Calculated properties

Bi2VSbO8 (space group I-4), using the Bi2VAsO8 cell parameters by DFT (PBEsol) -> hole mass (harmonic mean over directions) 1.120 m_e